Simulation summary

## Mg3Bi (space group Pm-3m)
r²SCAN results
ε′(633 nm): -8.9
imaginary part of the dielectric function at 633 nm: 22

## tetragonal YTiNi2 (space group P4/mmm)
r²SCAN results
ε′(633 nm): -0.10
imaginary part of the dielectric function at 633 nm: 18

## tetragonal Ca2Rh4PdSb3 (space group P-4m2)
r²SCAN results
ε′(633 nm): -4.2
imaginary part of the dielectric function at 633 nm: 15

## orthorhombic TaW3Mo4 (space group Pmmm)
r²SCAN results
ε′(633 nm): -1.4
imaginary part of the dielectric function at 633 nm: 24

## hexagonal PrNi4B (space group P6/mmm)
r²SCAN results
ε′(633 nm): -7.3
imaginary part of the dielectric function at 633 nm: 26

## orthorhombic SrLaIn (space group Pnma)
r²SCAN results
ε′(633 nm): -4.1
imaginary part of the dielectric function at 633 nm: 20

## hexagonal Zr5AuBi3 (space group P63/mcm)
r²SCAN results
ε′(633 nm): 1.5
imaginary part of the dielectric function at 633 nm: 18

## ScAuGa2 (space group Cmcm)
r²SCAN results
ε′(633 nm): 4.5
imaginary part of the dielectric function at 633 nm: 27